| formula | theory | remark | average Born dynamical charge of hafnium [e] | average Born dynamical charge of oxygen [e] | average Born dynamical charge of tantalum [e] | average Born dynamical charge of zirconium [e] |
|---|---|---|---|---|---|---|
| melt-quenched amorphous 52ZrO2–35HfO2–13Ta2O5 (mol%) | r2SCAN+rVV10 | a learned potential made the glass | 5.13 | -2.53 | 5.88 | 5.23 |